{"compound": "triclinic BiF10Nb", "space_group": "#2", "method": "r2SCAN+rVV10", "2p orbital population per F atom (occupied states)": 5.5, "fluorine 2p band centre (filled states only, valence band top at zero) [eV]": -1.48}
{"compound": "trigonal ordered Mg0.125Zn0.875O", "space_group": "#156", "method": "r2SCAN", "1D u_rms(Mg) at 298 K [Å]": 0.083, "1D u_rms(Zn) at 298 K [Å]": 0.087, "1D u_rms(O) at 298 K [Å]": 0.084}
{"compound": "2H-WSe2", "space_group": "P63/mmc", "system": "Ta on W's site", "method": "HSE06", "remark": "shallow levels aren't counted", "only thermodynamically stable charge state [e]": -1}
{"compound": "trigonal BrGd2H2I3", "space_group": "#156", "method": "r2SCAN+rVV10 shifted to the HSE06 gap", "real part of the refractive index at 589 nm with the electric field perpendicular to c": 2.27, "index of refraction for c-polarized light (589 nm)": 2.23}
{"compound": "baddeleyite-type TiO2", "space_group": "P21/c", "system": "Si on Ti's site, in the growth that favours it most", "method": "r2SCAN with HSE06 band edges", "energy of formation for net charge +2 with the electron chemical potential at the VBM [eV]": 0.74, "energy of formation for net charge +1 with the electron chemical potential at the VBM [eV]": 0.74, "energy of formation for net charge 0 with the electron chemical potential at the VBM [eV]": 1.50}
{"compound": "LaSeF(0001)/hexagonal CdSe(10-10) interface", "method": "r2SCAN+rVV10", "interface separation energy [J m⁻²]": 0.728, "minimum interfacial distance [Å]": 2.73, "interface dipole Δ [eV]": 0.0660}
{"compound": "CaLaCrSnO6", "space_group": "Pc", "method": "r2SCAN+U", "magnetic moment at the Cr site [μB]": 2.43}
{"compound": "CaNi3B2", "space_group": "P6/mmm", "method": "r2SCAN", "ρλ figure of merit along the worst transport axis [×10⁻¹⁶ Ω m²]": 20.9}
{"compound": "hexagonal Nb6Sn6Zr", "space_group": "#191", "method": "r2SCAN", "density of electronic states at εF [per eV per atom]": 0.39}
{"compound": "tetragonal Ba4F6O", "space_group": "#137", "method": "r2SCAN", "high-frequency dielectric constant": 2.42, "ionic contribution to the dielectric constant": 5.67, "n": 1.56, "birefringence δ": 0.016, "reflectance in the transparent region below the gap": 0.047, "electronic polarizability [Å³ per formula unit]": 18.2}
{"compound": "monoclinic O8SmTlW2", "space_group": "#15", "method": "r2SCAN", "electron effective mass along a direction 20° from the reciprocal axis c* [m₀]": 1.0, "effective electron mass at 20° to the a direction [m₀]": 2.5, "effective mass of electrons along the crystallographic b axis [m₀]": 5.0}
{"compound": "monoclinic CsErGeSe3", "space_group": "#11", "method": "r2SCAN+rVV10", "magnitude of e²qQ/h at the Ge site [MHz]": 39.9, "highest-frequency Ge NQR line [MHz]": 6.59}